DFT results

r2SCAN+rVV10 predicts that Cr$_{2}$TaS$_{6}$ [C2/m] has a normalized volume derivative of the magnetic moment, (V/M)(dM/dV) of 0.21 and a bulk modulus (K) of 32.3 GPa.
GGA-PBEsol gives the (001) surface of V2MoGe6 [C222] (19.7 Å film) a net magnetization of 0.11 μB/atom.
r2SCAN with spin–orbit coupling gives holes in calcium dioxide (CaO$_{2}$) [Immm] a thermoelectric power at 600 K and a carrier density of 1e+18 cm⁻³ of 707 uV/K, a thermoelectric power at 600 K and a carrier density of 1e+19 cm⁻³ of 509 uV/K, a thermoelectric power at 600 K and a carrier density of 1e+20 cm⁻³ of 314 uV/K and a thermoelectric power at 600 K and a carrier density of 1e+21 cm⁻³ of 145 uV/K.
r²SCAN predicts that Zr$_{5}$Zn [Cmmm] has an average Bader volume per Zr atom of 21.2 Å3 and an average Bader volume per Zn atom of 23.0 Å3.
r²SCAN predicts that BaTiRuP$_{2}$ [I$\bar{4}$m2] has a magnitude of C$_{Q}$(Ti) of 27.2 MHz, a highest-frequency Ti NQR line of 5.82 MHz, a Ru-site V$_{zz}$ of 1.60 ×10²¹ V/m², an EFG asymmetry parameter η at the Ru site of 0.00, a magnitude of C$_{Q}$(Ru) of 17.8 MHz and a highest-frequency Ru NQR line of 5.34 MHz.
r²SCAN predicts that Ba$_{2}$Rh$_{2}$Zn$_{3}$ [C2/m] has an interband imaginary permittivity ε″ at 3 eV of 9.1 and an interband imaginary permittivity ε″ at 5 eV of 4.1.
r2SCAN+rVV10 gives Fm$\bar{3}$m TiN (100) with a Pm$\bar{3}$m Sc$_{3}$InN (100) overlayer, lattice match 2 a work of separation of 3.58 J m⁻², a closest atomic contact across the interface of 2.19 Å and a ΔΦ (Sc$_{3}$InN relative to TiN) of 0.509 eV.
r²SCAN predicts that TcOs [P$\bar{6}$m2] has a Tc-site V$_{zz}$ of -4.14 ×10²¹ V/m², an EFG asymmetry parameter η at the Tc site of 0.00, a magnitude of C$_{Q}$(Tc) of 12.9 MHz and a highest-frequency Tc NQR line of 2.15 MHz.
HSE06+BSE gives SrHgF$_{4}$ [P4/mmm] a lowest direct exciton binding energy of 1.384 eV, a R(589 nm) of 7.052 % and a n(589 nm) of 1.723.
r²SCAN gives LaRu$_{2}$Al$_{10}$ [Cmcm] an incompressibility of 119 GPa.
PET-OMat-S+D3(BJ) (machine-learned potential) predicts that Ta$_{3}$NbO$_{10}$ [P1] (ε_[100] = -1.5%, uniaxial) has a cell volume per atom of 12.1 Å^3/atom.
r2SCAN+rVV10 with HSE06 band edges gives Se$_\text{In}$ in indium sesquiselenide (In$_{2}$Se$_{3}$) [Cc] (4a (0.03, 0.26, 0.5)) (remark: further charges may be stable) a (3+/+) transition level above the valence band of 0.08 eV, a (3+/+) transition level below the conduction band of 1.40 eV, a (0/-) acceptor level above the valence band of 0.67 eV and a (0/-) acceptor level below the conduction band of 0.81 eV.